Task: estimate the r²SCAN+rVV10 result for hexagonal Y3TiBi5 (P63/mcm).
Answer: computed band-gap energy 0.00 eV

Task: estimate the BLYP result for trigonal Mo2ZrCN2 (P3m1) (on the lattice of Hf2ZrCN2).
Answer: density of states N(E) averaged over approximately EF ± 0.2 eV 0.680 states/eV per atom

Q: What does MACE-MPA-0 (machine-learned potential) give for CsY2TlS4 (P-6m2) (on the lattice of CsY2TlSe4)?
A: The lowest Γ-point phonon frequency excluding acoustic modes (imaginary reported as negative) is 16.61 cm^-1.

Q: What does r²SCAN+rVV10 give for Cs2Ag2TiS4 (P42/mcm) (remark: without LO-TO splitting)?
A: The highest optical phonon frequency at Γ is 431 cm^-1.

Q: What does r2SCAN give for orthorhombic Mg3CdO4 (Pmmm)?
A: The energy above hull (E_hull) is 83 meV atom⁻¹, the cohesive energy Ec is 4.66 eV/atom and the ρ is 4.98 g/cm³.

Q: What does r²SCAN with spin–orbit coupling give for p-type conduction in orthorhombic Cu2SiSe2S (Cmc21) (remark: The undoped crystal's own electrons and holes change the coefficient by 10 μV/K or more up to 10¹⁸ per cm³ at 900 K, and the second set's often at heavier doping and lower temperature too. Those values hang on the gap, and on giving electrons and holes the same relaxation time. r2SCAN usually makes a gap too narrow. HSE06 gives these bands a gap of 1.87 eV)?
A: The peak relaxation-time-normalized power factor at 300 K is 7.1 ×10¹⁰ W/(m K² s), the peak relaxation-time-normalized power factor at 600 K is 22 ×10¹⁰ W/(m K² s) and the peak relaxation-time-normalized power factor at 900 K is 39 ×10¹⁰ W/(m K² s).

Task: estimate the r²SCAN+rVV10 result for orthorhombic CsBiHg2S4 (I222).
Answer: hole effective mass along a 2.4 m0, m*h,∥c 3.7 m0 and b-axis hole mass mh,b 4.8 m0

Task: estimate the r2SCAN result for monoclinic Ni3Pd2Pt3 (C2/m).
Answer: N_3d(EF) of Ni in states/(eV·Ni atom) 0.69, N_4d(EF) of Pd in states/(eV·Pd atom) 0.63 and N_5d(EF) of Pt in states/(eV·Pt atom) 0.67

Task: estimate the HSE06 result for monoclinic Ca4FeGa3O10 (P21/c).
Answer: computed lowest direct bandgap 3.72 eV

Q: What does r2SCAN give for V_Ni^0 in C15b LaMgNi4 (Ni-rich)?
A: The ΔEf is 1.36 eV.

Q: What does r2SCAN give for orthorhombic Mo2NiB2?
A: The ρ is 8.85 g/cm³, the E_hull (compound itself excluded from the hull) is -24 meV atom⁻¹, the cohesive energy Ec is 6.16 eV/atom and the electronic DOS g(EF) is 0.35 per eV per atom.
As measured, it has a density of 8.4 g/cm³.

Q: What does PBEsol give for Sr2CdSn3 (Cm)?
A: The cell volume per atom is 29.1 Å³/atom.

Task: estimate the r²SCAN+U result for tetragonal AcMn2PaO8 (I-4).
Answer: DOS effective mass md* of the conduction band 12 m0, NC (300 K) 1e+21 cm⁻³, energy difference from the first conduction band to the next with the same spin 0.01 eV, hole eff. mass 3.5 m0, mh* (DOS) 8.5 m0 and effective valence band density of states (300 K) 6.3e+20 cm⁻³

Q: What does r²SCAN with spin–orbit coupling give for free carriers (electrons) in monoclinic Ba5SrTe6 (C2/m)?
A: The peak relaxation-time-normalized power factor at 300 K is 10 ×10¹⁰ W/(m K² s), the peak relaxation-time-normalized power factor at 600 K is 27 ×10¹⁰ W/(m K² s) and the peak relaxation-time-normalized power factor at 900 K is 45 ×10¹⁰ W/(m K² s).

Q: What does r²SCAN+rVV10 give for a (001)-oriented surface of tetragonal Ac5AgS4 (P4/mmm)?
A: The surface energy γ is 0.72 J m-2.

Q: What does r2SCAN give for BaAgZn (P63/mmc)?
A: The N_5d(EF) of Ba in states/(eV·Ba atom) is 1.05, the N_4d(EF) of Ag in states/(eV·Ag atom) is 0.035 and the N_3d(EF) of Zn in states/(eV·Zn atom) is 0.005.

Task: estimate the r2SCAN result for P in place of Si at the interface of NiSi(212) on Si(001) (0.56×10¹⁴ per cm²) (remark: a nearly equal site gives another shift; the contact is strongly strained; the reference site may not be converged; an idealized interface; this method failed its lab check).
Answer: segregation energy from bulk Si -0.62 eV and dopant energy at the interface relative to that in bulk NiSi -0.61 eV

Task: estimate the r²SCAN+U shifted to the HSE06 gap result for Mg2FeTeO6 (P1).
Answer: computed absorption onset relative to the band gap 0.94 eV, direct optical absorption onset E_onset at 10 μm⁻¹ 4.45 eV, coefficient of direct absorption for 589 nm light 0.13 per μm and ideal solar cell efficiency for a 0.5 μm thick absorber with direct absorption only 7.6 %

Q: What does PET-OMAD-S (machine-learned potential) give for monoclinic Cu3Au2Sn (C2/m) (-2% biaxial strain in the (010) plane) (remark: without LO-TO splitting)?
A: The highest optical phonon frequency at Γ is 186 cm^-1.

Task: estimate the r2SCAN result for monoclinic Sr2Ga2SiO7 (P21).
Answer: shear elastic modulus 48.0 GPa, Young's modulus 124 GPa, negative ratio of transverse to axial strain 0.29, ρ 4.47 g/cm³, bulk modulus (K) 98.2 GPa and universal elastic anisotropy (AU) 0.18

Task: estimate the r2SCAN result for monoclinic Mg(HSO4)2 (P21/c).
Answer: frequency ω of the strongest infrared-active mode 3283 cm^-1, IR intensity of the most intense mode 2753 km/mol, total integrated IR intensity 10097 km/mol and highest polar LO phonon frequency 3358 cm^-1

Q: What does r2SCAN give for rhombohedral Sn3As2 (R-3m)?
A: The current spin polarisation (positive for majority spin) is 0.00 %, the minimum plasma frequency over all directions is 4.76 eV, the intraband plasma frequency maximised over crystal directions is 5.64 eV, the electron mean free path–resistivity product λρ_0 is 19.7 10⁻¹⁶ Ω m², the resistivity × electron MFP, best axis is 16.1 10⁻¹⁶ Ω m² and the highest ρλ among the transport axes is 22.1 10⁻¹⁶ Ω m².

Task: estimate the r²SCAN with spin–orbit coupling result for free carriers (electrons) in triclinic ZnV2O2F8 (P-1) (remark: The electrons are so heavy that they may hop rather than move in bands, which the calculation assumes).
Answer: Seebeck coefficient at 900 K and a carrier concentration of 1e+18 cm⁻³ -864 uV/K, Seebeck coefficient at 900 K and a carrier concentration of 1e+19 cm⁻³ -665 uV/K, Seebeck coefficient at 900 K and a carrier concentration of 1e+20 cm⁻³ -467 uV/K and Seebeck coefficient at 900 K and a carrier concentration of 1e+21 cm⁻³ -266 uV/K

Q: What does r²SCAN+rVV10 with HSE06 band edges give for cubic CdSe(111)A on rhombohedral Cr2O3(0001)?
A: The valence band offset ΔEv (positive if lower in Cr2O3) is 0.981 eV and the conduction band offset ΔEc (positive if lower in Cr2O3) is -2.17 eV.